First-principles data

orthorhombic CaPdIn₂ in #63
functional: r²SCAN
room-temperature resistivity: 15.8 μΩ cm

HfTaCd in P4/nmm
functional: r²SCAN
room-temperature resistivity: 39.0 μΩ cm

orthorhombic Fe₂Ir in #63
functional: GGA-PBEsol
room-temperature resistivity: 19.0 μΩ cm

trigonal InAl₃N₂As₂ in #156
functional: GGA-PBEsol
remark: doubtful
room-temperature resistivity: 56.1 μΩ cm

BaPdNiAl in R3m
functional: GGA-PBEsol
room-temperature resistivity: 23.7 μΩ cm

TiNiSi in C2/m
functional: r²SCAN
room-temperature resistivity: 42.2 μΩ cm

orthorhombic YRhB₄ in #55
functional: GGA-PBEsol
room-temperature resistivity: 39.0 μΩ cm

hexagonal Y₃Ir₂In₃ in #189
functional: r²SCAN
room-temperature resistivity: 54.0 μΩ cm